DFT results

Within rev-vdW-DF2, S2N2 (P21/c, #14) is found to have a total magnetic moment of 0.00 μB/formula unit.

Within r²SCAN+rVV10, Li3PbI5 (Cm) is found to have a total magnetic moment of 0.00 μB/formula unit.

Within r²SCAN+rVV10, Zn4KP3 (P4/mmm, #123) is found to have a total magnetic moment of 0.00 μB/formula unit.

Rb2SiBrF5 (Pnma) was studied in r²SCAN+rVV10, where its total magnetic moment equals 0.00 μB/formula unit.

NiMgTbH4 (P213, #198) was studied in r2SCAN (remark: 4f moments left out), where its total magnetic moment equals 0.00 μB/formula unit.

Sc6Rb2Te9 (P63/mcm, #193) was studied in r²SCAN+rVV10, where its total magnetic moment equals 0.00 μB/formula unit.

Within r²SCAN+rVV10, Al2GaSb3 (Imm2, #44) is found to have a total magnetic moment of 0.00 μB/formula unit.

K2CrAs (Cmcm) was studied in r²SCAN+rVV10, where its total magnetic moment equals 0.00 μB/formula unit.

Within GAM, Cu4Ti3 (I4/mmm, #139) is found to have a total magnetic moment of 0.40 μB/formula unit.

Mo3Zn2O8 (R3m, #160) was studied in r2SCAN, where its total magnetic moment equals 0.00 μB/formula unit.

Within r²SCAN+rVV10, LuCs3I6 (C2, #5) is found to have a total magnetic moment of 0.00 μB/formula unit.

LuAg2FeO4 (C2/m) was studied in PBE (remark: another spin order may be lower), where its total magnetic moment equals 5.00 μB/formula unit.

hexagonal AlPdGd was studied in r2SCAN (remark: the magnetic order is undecided), where its total magnetic moment equals 7.37 μB/formula unit.

quartz-type BPO4 (P3121) was studied in r2SCAN, where its total magnetic moment equals 0.00 μB/formula unit.

Ir5Ge3 (R-3m) was studied in r2SCAN, where its total magnetic moment equals 0.00 μB/formula unit.

ThIn2Br6 (C2/c, #15) was studied in r²SCAN+rVV10, where its total magnetic moment equals 0.00 μB/formula unit.

Zr5NCl3 (P-3m1, #164) was studied in r2SCAN, where its total magnetic moment equals 0.00 μB/formula unit.

Au3MnTi4 (P4/mmm, #123) was studied in v2-sregTM (remark: doubtful; another spin order may be lower), where its total magnetic moment equals 1.83 μB/formula unit.

FeMnS2O8 (C2/m, #12) was studied in revTPSS (remark: another spin order may be lower), where its total magnetic moment equals 9.0 μB/formula unit.

NiO2 (Pa-3) was studied in r2SCAN, where its total magnetic moment equals 0.00 μB/formula unit.

Within r2SCAN, GaMoW2 (P4/nmm, #129) is found to have a total magnetic moment of 0.00 μB/formula unit.

AgAuZn2 (Fm-3m) was studied in r2SCAN, where its total magnetic moment equals 0.00 μB/formula unit.

Within r2SCAN, Ga3PdMg2 (Cmcm, #63) is found to have a total magnetic moment of 0.00 μB/formula unit.

Within HSE06, Mg5CdSb4 (P3m1) is found to have a total magnetic moment of 0.00 μB/formula unit.

Cu3Si2 (R-3m, #166) was studied in r2SCAN, where its total magnetic moment equals 0.00 μB/formula unit.

In2NiEu (Cmcm, #63) was studied in PBE, where its total magnetic moment equals 6.98 μB/formula unit.

Ta2BaTl2O7 (I4/mmm, #139) was studied in r²SCAN+rVV10, where its total magnetic moment equals 0.00 μB/formula unit.

CoNiGe (I4mm, #107) was studied in r2SCAN (remark: another spin order may be lower), where its total magnetic moment equals 1.39 μB/formula unit.

Within r²SCAN+D4, SbF3 (Ama2) is found to have a total magnetic moment of 0.00 μB/formula unit.

Within LDA, Co3Fe2Mn (Cmmm, #65) is found to have a total magnetic moment of 13.48 μB/formula unit.

Within r²SCAN+rVV10, alpha-Pb3O6S is found to have a total magnetic moment of 0.00 μB/formula unit.

Within r2SCAN, Sb2Co2Al2O9 (Pbam, #55) is found to have a total magnetic moment of 0.00 μB/formula unit.